Calculated properties

trigonal HfTiInN(11-20) slab in #164, 7.9 Å film; HSE06 (remark: doubtful); average DOS within approximately ±0.2 eV of the Fermi level: 0.408 states/eV per atom
CdPbTeO6 in P312, on the lattice of MnPbTeO6; r²SCAN; average DOS within approximately ±0.2 eV of the Fermi level: 0.441 states/eV per atom
VSiSb in P4/nmm, (100) surface, 5.3 Å film; PBEsol (remark: doubtful); average DOS within approximately ±0.2 eV of the Fermi level: 0.803 states/eV per atom
orthorhombic PbSn in #51; PBEsol; average DOS within approximately ±0.2 eV of the Fermi level: 0.195 states/eV per atom; mean Fermi speed: 6.857 10⁵ m/s
AgCuPS4 in I-4; mBEEF; average DOS within approximately ±0.2 eV of the Fermi level: 0.667 states/eV per atom
SnPo in F-43m; PBEsol+SOC; average DOS within approximately ±0.2 eV of the Fermi level: 0.385 states/eV per atom; mean Fermi speed: 5.346 10⁵ m/s
tetragonal CaCuRuSi2 in #119; PBEsol; average DOS within approximately ±0.2 eV of the Fermi level: 0.549 states/eV per atom; GH: 61.65 GPa; VRH Young's modulus: 157.7 GPa; c11: 182.8 GPa; c12: 74.70 GPa; c13: 91.59 GPa
orthorhombic Li3Ag2Cu in #38, -1% biaxial strain in the (001) plane; r²SCAN; average DOS within approximately ±0.2 eV of the Fermi level: 0.297 states/eV per atom; strain-induced change in total energy: 0.880 meV per atom; average in-plane stress (σxx + σyy)/2 (tensile > 0): -0.750 GPa
monoclinic PtNiZn3 in #15; vdW-DF-cx; average DOS within approximately ±0.2 eV of the Fermi level: 0.296 states/eV per atom
Y5SbAs4 in Immm, on the lattice of Sc5SbAs4; AM05; average DOS within approximately ±0.2 eV of the Fermi level: 0.148 states/eV per atom
YNiAl3 in Pnma, (010) surface, 6.0 Å film; PBEsol; average DOS within approximately ±0.2 eV of the Fermi level: 0.687 states/eV per atom
orthorhombic Mg5Ag3 in #65; BEEF-vdW; average DOS within approximately ±0.2 eV of the Fermi level: 0.284 states/eV per atom
hexagonal Mn2N in #194, at 2 GPa; PBEsol; average DOS within approximately ±0.2 eV of the Fermi level: 0.849 states/eV per atom
tetragonal Y3AgZn2(110) slab in #123, 5.0 Å film; WC; average DOS within approximately ±0.2 eV of the Fermi level: 1.354 states/eV per atom
delta-Pd2Al3, +3.38% shear strain between [0001] and [11-20]; HSE06; average DOS within approximately ±0.2 eV of the Fermi level: 0.197 states/eV per atom
rhombohedral Zr3N2 in #160; HSE06; average DOS within approximately ±0.2 eV of the Fermi level: 0.548 states/eV per atom